{"compound": "rutile HfO₂", "space_group": "P4₂/mnm, #136", "method": "GGA-PBE", "volume of the unit cell (6 atoms) [Å³]": 77.10}
{"compound": "PbSi5C4Ge2", "space_group": "R3", "method": "MACE-MPA-0 (machine-learned potential)", "volume of the unit cell (hexagonal axes, Z = 3) [Å³]": 537.9}
{"compound": "cubic AgPd₂Sn", "space_group": "F-43m, #216", "method": "GGA-PBE", "volume of the unit cell [Å³]": 276.5, "number of formula units Z": 4}
{"compound": "ZrCu2Ni2Ga", "space_group": "Imm2", "method": "HSE", "volume of the unit cell (12 atoms) [Å³]": 160.3}